With r²SCAN, we obtain for PdAu2O4 in Cmmm a unit cell volume (14 atoms) of 209.3 Å³.
With GGA-PBE, we obtain for Li3Ho2Bi3 intermetallic in R-3m a unit cell volume (hexagonal axes, Z = 3) of 594.0 Å³ and a volume per atom of 24.75 Å³.
Calculations on K3Nb(O2)4 in I-42m with r²SCAN yield a unit cell volume of 359.8 Å³ and a number of formula units Z of 2.
Calculations on the barium calcium zirconium oxide Ba2CaZr3O9 in Amm2 with GGA-PBEsol yield a unit cell volume of 432.3 Å³ and a number of atoms in the cell of 30.
With GGA-PBE, we obtain for Ga2Al2NAs2P in Cm a unit cell volume of 612.2 Å³ and a number of atoms in the cell of 32.
Calculations on AgYAl4 intermetallic in Immm with SG4 yield a unit cell volume (Z = 2) of 226.6 Å³ and a volume per atom of 18.89 Å³.
With mBEEF, we obtain for greenockite (CdS) a unit cell volume of 103.3 Å³ and a number of formula units Z of 2.
With r²SCAN, we obtain for W3Ge2 in P63/mmc a unit cell volume (10 atoms) of 157.4 Å³.
Calculations on the tantalum iron silicide TaFeSi2 in Immm with r²SCAN yield a unit cell volume of 620.6 Å³, a number of formula units Z of 12 and a volume per atom of 12.93 Å³.
Calculations on the yttrium hafnium oxide Y2HfO5 in C2/m with HSE yield a unit cell volume of 434.6 Å³ and a number of formula units Z of 4.
With r²SCAN, we obtain for Zr30In5CBi18 in R-3m a unit cell volume (hexagonal axes) of 3708 Å³ and a number of atoms in the cell of 162.
Calculations on Sb3P in P-1 with rVV10 yield a unit cell volume of 242.3 Å³ and a number of atoms in the cell of 8.
With r2SCAN+D4, we obtain for MgCd3S3Te in Pmn21 a unit cell volume of 425.9 Å³ and a number of formula units Z of 2.
With GGA-PBEsol, we obtain for YLu3Sb2S2 in Cm a unit cell volume (Z = 2) of 368.4 Å³ and a volume per atom of 23.03 Å³.
Calculations on TaNbMo2 intermetallic in Cmm2 with PET-OMAD-S (machine-learned potential) yield a unit cell volume of 131.1 Å³, a number of formula units Z of 2 and a volume per atom of 16.39 Å³.
With GGA-PBE, we obtain for the copper scandium telluride CuScTe2 in P6_3mc a unit cell volume of 210.9 Å³, a number of formula units Z of 2 and a volume per atom of 26.36 Å³.
With r2SCAN+D3(BJ), we obtain for the magnesium bismuth fluoride MgBiF6 in C2/m a unit cell volume of 215.0 Å³ and a number of atoms in the cell of 16.
Calculations on CsK2Al3Bi3H3 in R3 with GGA-PBEsol yield a unit cell volume (hexagonal axes, Z = 3) of 975.4 Å³.
Calculations on the cesium gold oxide Cs3AuO in Pm-3m with GGA-PBEsol yield a unit cell volume (5 atoms) of 188.6 Å³.
Calculations on β-Li3PO4 in Pmn2_1 with PET-OMat-S (machine-learned potential) yield a unit cell volume (Z = 2) of 158.7 Å³.
With SevenNet-0 (machine-learned potential), we obtain for ordered Sc0.5Al0.5N in Cm (remark: doubtful: it relaxed to a cell whose proportions differ from the given one's by over 8%) a unit cell volume of 288.6 Å³ and a number of atoms in the cell of 24.
Calculations on Hg2ZnSeTe2 in I-4m2 with r²SCAN yield a unit cell volume (Z = 2) of 373.5 Å³ and a volume per atom of 31.13 Å³.
With GGA-PBEsol, we obtain for LiH in Fm-3m (remark: doubtful) a unit cell volume (Z = 4) of 64.04 Å³.
With r2SCAN+rVV10, we obtain for BaAl2TeI6 in P1 a unit cell volume (Z = 1) of 412.6 Å³.
With r²SCAN, we obtain for wurtzite GaN in P63mc a unit cell volume of 45.73 Å³ and a number of formula units Z of 2.
Calculations on ordered Ag2Si0.5Ge0.5S3 in P1 with GGA-PBEsol yield a unit cell volume of 251.5 Å³, a number of atoms in the cell of 12 and a volume per atom of 20.95 Å³.
With r2SCAN+D3(BJ), we obtain for the zirconium ruthenium palladium silicide Zr2Ru3PdSi3 in Amm2 a unit cell volume (18 atoms) of 269.4 Å³.
Calculations on BaHF in F-43m with r²SCAN yield a unit cell volume (12 atoms) of 242.9 Å³ and a volume per atom of 20.24 Å³.
With GGA-PBEsol, we obtain for LiBa2NTe in P4/mmm a unit cell volume of 133.2 Å³, a number of atoms in the cell of 5 and a volume per atom of 26.65 Å³.
Calculations on Pd6Ge2As in P-62m with GGA-PBEsol yield a unit cell volume of 132.9 Å³ and a number of formula units Z of 1.
With r²SCAN, we obtain for In5P2As2Sb in R3m a unit cell volume (hexagonal axes) of 859.6 Å³ and a number of formula units Z of 3.
Calculations on LiBe2BO3F2 in R32 with SevenNet-l3i5 (machine-learned potential) yield a unit cell volume (hexagonal axes, 27 atoms) of 272.1 Å³.